Calculated properties

Formula, Symmetry, Theory, Valence-band separation E_v1 − E_v2 [eV]
monoclinic Er1 Na3 O8 V2, P2_1/c, DFT (r2SCAN), 0.00
cubic Hg1 Po1 Rb2, Fm-3m, r²SCAN+rVV10, 0.22
monoclinic Br4 Cl2 Rb2 Th1, C2/m, r²SCAN+rVV10, 0.09
CuGaI2Br2, P1, r²SCAN+rVV10, 0.01
K2Sr3Si3O10, C2/c, DFT (r2SCAN), 0.02
PbAl2Ti2O8, P-3, DFT (r2SCAN), 0.38
monoclinic Cs4 P2 Se9, C2/c, r²SCAN+rVV10, 0.00
W2MoTe4Se2, P3m1, r²SCAN+rVV10, 0.13